TaZr₃N₄ (R3̄m) / r²SCAN / ΔHf: -1.71 eV per atom
cubic NaF(100) on hexagonal MoSe₂(0001) / r²SCAN+rVV10 / work of separation: 0.245 J/m^2 / smallest cross-interface atomic separation: 3.15 Å / interface dipole potential step ΔV: -0.112 eV
W(110)–YOF(0001) (rhombohedral oxyfluoride structure) interface / r²SCAN+rVV10 with HSE06 band edges / electron injection barrier: 2.77 eV
HgCaK₂Cl₆ (R3) / r²SCAN+rVV10 / ΔHf: -2.00 eV per atom
Zr₄Te₃S (Pm) / HSE06 / near-Fermi-level density of states (DOS, window half-width ≈ 0.4 eV): 0.329 states/eV per atom / G_VRH: 51.46 GPa / VRH Young's modulus: 130.7 GPa / Γ-point frequency of the computational cell's topmost phonon branch: 279.6 cm⁻¹ / Poisson's ratio νH in the Hill approximation: 0.269 / polycrystalline P-wave velocity: 4.794 km/s
Ga₃Cs₅Se₇ (C2/m) / r²SCAN+rVV10 shifted to the HSE06 gap / refractive index at 40° from [001] at a wavelength of 589 nm: 2.12 / index of refraction along b at a wavelength of 589 nm: 2.13 / refractive index for 589 nm light polarised at an angle of 22° to the a-axis: 2.23
GaCo₃Y₂ (R3̄m) / r²SCAN / bulk elastic modulus: 99 GPa
MnHg₃S₂F₆ (P3̄m1) / r²SCAN+U+rVV10 / convex hull distance ΔE_hull: 50 meV/atom / calculated density: 6.54 g/cm³ / spin-orbit-corrected formation energy per atom: -1.605 eV per atom
CaLaMg2 (P4/mmm) / r²SCAN / CIELAB lightness L*: 80 / CIELAB red-green coordinate a*: 3 / CIELAB b*: -1 / CIELAB chroma: 3
Rh₂La₃B₂N₃ (I4/mmm) / r²SCAN / bulk elastic modulus: 163 GPa
MnPrB₄ (Pbam), (1 0 0) face, terminated by B (out of PrMnB), with B, PrMn (out of PrMnB) and B beneath / r²SCAN / mean E_surf: 2.38 J/m^2 / average isotropic surface stress (positive = tensile): 1.2 N/m
Cr3Ge (Pm-3n), +1% uniaxial strain along [111], other dimensions held / r²SCAN / mean distance to the closest neighbouring atom: 2.343 Å / shortest bond length from Ge to its first coordination sphere: 2.540 Å / distance from Ge to its farthest first-shell neighbor: 2.551 Å